DFT results

compound & symmetry & functional & result \\
\hline
Cd2Zn2Se3Te & C2 & r²SCAN & cell volume (16 atoms) 432.4 Å³; volume per atom 27.03 Å³ \\
Y2Pd2Ga & Immm & r²SCAN & cell volume 206.6 Å³; number of formula units Z 2 \\
rock-salt yttrium monoselenide & Fm-3m & r²SCAN & volume of the conventional unit cell 191.1 Å³; number of formula units Z 4 \\
SrLa3AlTe3 & Pm-3m & r²SCAN+rVV10 & unit cell volume 274.3 Å³; number of atoms in the cell 8 \\
AgAu4Sn & F-43m & rMS-RPBEl & unit cell volume (Z = 4) 465.2 Å³ \\
LaGaTeS & Pm & PBEsol & unit cell volume (Z = 2) 200.1 Å³ \\
CsScS2 & P-3m1 & OFR2 & volume of the conventional unit cell 101.4 Å³; number of formula units Z 1 \\
Cd3SeTe2 & C2/m & LDA & volume of the conventional unit cell (24 atoms) 601.2 Å³; volume per atom 25.05 Å³ \\
Re2AgB3 & P-3m1 & r²SCAN+rVV10 & volume of the conventional unit cell 130.4 Å³; number of atoms in the cell 12 \\
molybdenum pentoxide & C2/m & r²SCAN+U & conventional cell volume 737.9 Å³; number of atoms in the cell 42 \\
Ruddlesden-Popper Ba2ZrO4 & I4/mmm & rigid-ion Morse (force field) & conventional cell volume 238.5 Å³; number of formula units Z 2 \\
Ba2CoSi3 & Fddd & PBE & unit cell volume (96 atoms) 2392 Å³; volume per atom 24.92 Å³ \\
monoclinic copper(II) fluoride & - & PET-MAD-S 1.6 (machine-learned potential) & cell volume V 68.60 Å³; number of atoms in the cell 6 \\
TlUF6 & R-3 & revM06 & unit-cell volume (hexagonal axes, Z = 3) 397.2 Å³; volume per atom 16.55 Å³ \\
Mo3Sb7 & Im-3m & PBEsol & unit cell volume (40 atoms) 867.7 Å³ \\
silver monofluorophosphate & C2/c & r²SCAN & unit cell volume 752.1 Å³; number of formula units Z 8; volume per atom 13.43 Å³ \\